## aluminum (111)/monolayer gallium telluride
r²SCAN+rVV10 results
unrelaxed W$_{sep}$: 0.328 J m⁻²
vertical distance between the monolayer and the surface: 3.37 Å
contact work function: 4.11 eV

## zirconium ditelluride/monolayer gallium(II) sulfide
r²SCAN+rVV10 results
unrelaxed W$_{sep}$: 0.218 J m⁻²
vertical distance between the monolayer and the surface: 3.583 Å
contact work function: 5.030 eV
sheet-induced vacuum level shift: -0.087 eV

## thallium (0001)/monolayer bismuth selenide
r²SCAN+rVV10 results
unrelaxed W$_{sep}$: 0.515 J m⁻²
vertical distance between the monolayer and the surface: 2.92 Å
contact work function: 3.66 eV
sheet-induced vacuum level shift: 0.898 eV

## hafnium nitride (100)/monolayer germanium selenide
r²SCAN+rVV10 results
remark: the sheet didn't stay whole
unrelaxed W$_{sep}$: 1.560 J m⁻²
vertical distance between the monolayer and the surface: 2.854 Å
contact work function: 2.306 eV
sheet-induced vacuum level shift: 1.481 eV

## titanium nitride (100)/monolayer germanium monosulfide
r²SCAN+rVV10 results
unrelaxed W$_{sep}$: 0.702 J m⁻²
vertical distance between the monolayer and the surface: 2.87 Å
contact work function: 2.81 eV
sheet-induced vacuum level shift: 0.780 eV

## monolayer PtTe2 on Al(110)
r²SCAN+rVV10 results
unrelaxed W$_{sep}$: 0.842 J m⁻²
vertical distance between the monolayer and the surface: 2.52 Å
contact work function: 4.18 eV

## monolayer SnO on Nb(100)
r²SCAN+rVV10 results
remark: the sheet didn't stay whole
unrelaxed W$_{sep}$: 1.938 J m⁻²
vertical distance between the monolayer and the surface: 2.59 Å
contact work function: 3.639 eV
sheet-induced vacuum level shift: 0.531 eV

## molybdenum (110)/monolayer h-BN
r²SCAN+rVV10 results
unrelaxed W$_{sep}$: 1.658 J m⁻²
vertical distance between the monolayer and the surface: 2.522 Å
contact work function: 4.720 eV
sheet-induced vacuum level shift: -1.119 eV

## titanium carbide (100)/monolayer gallium telluride
r²SCAN+rVV10 results
unrelaxed W$_{sep}$: 0.353 J m⁻²
vertical distance between the monolayer and the surface: 3.40 Å
contact work function: 4.68 eV
sheet-induced vacuum level shift: -0.239 eV

## zirconium carbide (100)/monolayer gallium(II) sulfide
r²SCAN+rVV10 results
unrelaxed W$_{sep}$: 0.396 J m⁻²
vertical distance between the monolayer and the surface: 3.176 Å
contact work function: 4.051 eV
sheet-induced vacuum level shift: -0.060 eV

## bismuth (0001)/monolayer zirconium disulfide
r²SCAN+rVV10 results
unrelaxed W$_{sep}$: 0.341 J m⁻²
vertical distance between the monolayer and the surface: 3.08 Å
contact work function: 4.04 eV
sheet-induced vacuum level shift: 1.21 eV

## niobium carbide (100)/monolayer α-In$_2$Se$_3$ (octahedral indium down)
r²SCAN+rVV10 results
remark: the sheet didn't stay whole
unrelaxed W$_{sep}$: 0.968 J m⁻²
vertical distance between the monolayer and the surface: 2.856 Å
contact work function: 3.682 eV
sheet-induced vacuum level shift: 0.153 eV

## aluminum (111)/monolayer gallium(II) sulfide
r²SCAN+rVV10 results
unrelaxed W$_{sep}$: 0.293 J m⁻²
vertical distance between the monolayer and the surface: 3.449 Å
contact work function: 4.135 eV
sheet-induced vacuum level shift: 0.039 eV

## zinc (0001)/monolayer MoSSe (S side down)
r²SCAN+rVV10 results
unrelaxed W$_{sep}$: 0.522 J m⁻²
vertical distance between the monolayer and the surface: 3.03 Å
contact work function: 4.191 eV
sheet-induced vacuum level shift: -0.256 eV

## gallium (010)/monolayer zirconium disulfide
r²SCAN+rVV10 results
unrelaxed W$_{sep}$: 0.813 J m⁻²
vertical distance between the monolayer and the surface: 2.34 Å
contact work function: 4.84 eV
sheet-induced vacuum level shift: 0.403 eV

## zirconium nitride (100)/monolayer palladium diselenide
r²SCAN+rVV10 results
remark: the sheet didn't stay whole
unrelaxed W$_{sep}$: 3.11 J m⁻²
vertical distance between the monolayer and the surface: 2.70 Å
contact work function: 2.17 eV
sheet-induced vacuum level shift: 2.74 eV

## monolayer MoS2 on Ir(100)
r²SCAN+rVV10 results
unrelaxed W$_{sep}$: 1.872 J m⁻²
vertical distance between the monolayer and the surface: 2.225 Å
contact work function: 5.757 eV
sheet-induced vacuum level shift: -0.760 eV

## palladium (111)/monolayer tin diselenide
r²SCAN+rVV10 results
unrelaxed W$_{sep}$: 2.044 J m⁻²
vertical distance between the monolayer and the surface: 2.062 Å
contact work function: 5.275 eV
sheet-induced vacuum level shift: -0.107 eV

## tungsten (100)/monolayer MoSi$_2$N$_4$
r²SCAN+rVV10 results
unrelaxed W$_{sep}$: 1.06 J m⁻²
vertical distance between the monolayer and the surface: 2.35 Å
contact work function: 4.19 eV
sheet-induced vacuum level shift: -0.725 eV

## AuIn$_2$ (111)/monolayer antimonene
r²SCAN+rVV10 results
unrelaxed W$_{sep}$: 0.537 J m⁻²
vertical distance between the monolayer and the surface: 2.666 Å
contact work function: 4.226 eV
sheet-induced vacuum level shift: -0.040 eV

## bismuth (0001)/monolayer molybdenum disulfide
r²SCAN+rVV10 results
unrelaxed W$_{sep}$: 0.300 J m⁻²
vertical distance between the monolayer and the surface: 3.193 Å
contact work function: 4.245 eV
sheet-induced vacuum level shift: 0.197 eV

## scandium (0001)/monolayer gallium telluride
r²SCAN+rVV10 results
remark: the sheet didn't stay whole
unrelaxed W$_{sep}$: 2.86 J m⁻²
vertical distance between the monolayer and the surface: 2.32 Å
contact work function: 3.52 eV
sheet-induced vacuum level shift: 0.911 eV

## monolayer PtS2 on Mo(110)
r²SCAN+rVV10 results
remark: the sheet didn't stay whole
unrelaxed W$_{sep}$: 2.28 J m⁻²
vertical distance between the monolayer and the surface: 2.19 Å
contact work function: 4.80 eV
sheet-induced vacuum level shift: 0.555 eV

## platinum ditelluride/monolayer α-In$_2$Se$_3$ (octahedral indium down)
r²SCAN+rVV10 results
unrelaxed W$_{sep}$: 0.371 J m⁻²
vertical distance between the monolayer and the surface: 2.98 Å
contact work function: 4.35 eV
sheet-induced vacuum level shift: -0.562 eV

## hafnium (10$\bar{1}$0)/monolayer tin selenide
r²SCAN+rVV10 results
remark: the sheet didn't stay whole
unrelaxed W$_{sep}$: 4.133 J m⁻²
contact work function: 3.920 eV
sheet-induced vacuum level shift: 1.092 eV

## chromium (100)/monolayer palladium diselenide
r²SCAN+rVV10 results
remark: the sheet didn't stay whole
unrelaxed W$_{sep}$: 5.845 J m⁻²
vertical distance between the monolayer and the surface: 1.382 Å
contact work function: 4.129 eV
sheet-induced vacuum level shift: 1.364 eV

## monolayer WSSe (Se side down) on Ti(11-20)
r²SCAN+rVV10 results
unrelaxed W$_{sep}$: 1.18 J m⁻²
vertical distance between the monolayer and the surface: 2.32 Å
contact work function: 3.33 eV
sheet-induced vacuum level shift: 1.33 eV

## monolayer SnS2 on RuO2(110)
r²SCAN+rVV10 results
unrelaxed W$_{sep}$: 0.335 J m⁻²
vertical distance between the monolayer and the surface: 2.40 Å
contact work function: 5.51 eV
sheet-induced vacuum level shift: 0.0691 eV

## tantalum carbide (100)/monolayer tungsten diselenide
r²SCAN+rVV10 results
unrelaxed W$_{sep}$: 0.574 J m⁻²
vertical distance between the monolayer and the surface: 3.16 Å
contact work function: 3.63 eV
sheet-induced vacuum level shift: 0.205 eV

## platinum (110)/monolayer hafnium diselenide
r²SCAN+rVV10 results
unrelaxed W$_{sep}$: 1.372 J m⁻²
vertical distance between the monolayer and the surface: 2.238 Å
contact work function: 5.375 eV
sheet-induced vacuum level shift: -0.387 eV

## chromium (110)/monolayer tin selenide
r²SCAN+rVV10 results
remark: the sheet didn't stay whole
unrelaxed W$_{sep}$: 4.26 J m⁻²
contact work function: 5.01 eV
sheet-induced vacuum level shift: 0.343 eV

## thallium (0001)/monolayer α-In$_2$Se$_3$ (tetrahedral indium down)
r²SCAN+rVV10 results
unrelaxed W$_{sep}$: 0.377 J m⁻²
vertical distance between the monolayer and the surface: 3.19 Å
contact work function: 3.60 eV
sheet-induced vacuum level shift: 1.78 eV